Within r²SCAN+rVV10, ordered In0.8Ga0.2I in I4/m, no. 87 is found to have a cell volume per atom of 39 A^3/atom.
Within r2SCAN, caesium hexafluorobismuthate (CsBiF6) in R-3, no. 148 is found to have an average second-order on-site IFC of Cs atoms of 29 N/m, an average second-order on-site IFC of Bi atoms of 669 N/m and an average second-order on-site IFC of F atoms of 121 N/m.
Sc3AuGa2 in P4/mmm, no. 123 was studied in r2SCAN, where its elastic shear modulus equals 37.9 GPa, its Young's modulus E equals 100 GPa, its Poisson coefficient equals 0.32, its density equals 6.88 g cm⁻³, its bulk modulus −V(∂P/∂V) equals 92.7 GPa and its universal elastic anisotropy (A_U) equals 1.8.
A Dy-on-Cu substitution in delafossite CuRhO2 was studied in r²SCAN with HSE06 band edges (remark: further charges may be stable; 4f levels left out), where its (+2/+1) double donor level above the valence band equals 2.00 eV, its (+2/+1) double donor level below the conduction band equals 0.25 eV, its (+1/0) donor level above the valence band equals 2.19 eV and its (+1/0) donor level below the conduction band equals 0.06 eV.